Calculated properties

compound; symmetry; method; binding energy of the first direct exciton [eV]; lowest optically allowed excitonic transition energy [eV]; refractive index at λ = 589 nm from the Bethe–Salpeter equation
orthorhombic Cs2TlBr3; Immm, orthorhombic; HSE06+BSE; 1.041; 3.618; 2.073
tetragonal ScSi2TaO8; I-4m2, tetragonal; HSE06+BSE; 0.811; 4.811; 2.102